Calculations on Mn5Si3-type Zr5Si3 (space group P63/mcm) (compare: mixture) with BEEF-vdW against the same mixture yield a formation energy from competing phases (BEEF-vdW) of 30 meV per atom.